First-principles data

NaSrBiCl6 (P-31c) was studied in r2SCAN+rVV10 shifted to the HSE06 gap, where its ordinary refractive index at 589 nm equals 1.90 and its n (E ∥ c, λ = 589 nm) equals 1.86.